DFT results

Formula  Space group  System  Functional  Result
LaAg$_{3}$Ga  Cm, #8  -  r2SCAN meta-GGA  bulk elastic modulus 71 GPa
CrAl  Fd$\bar{3}$m, #227  biaxially strained by +1.5% in the (110) plane  PBEsol+DMFT  maximum dynamically screened moment of a d shell in the paramagnetic state 0.174 Bohr magnetons; maximum instantaneous local moment of a d shell 2.002 Bohr magnetons; quasiparticle mass enhancement 1.309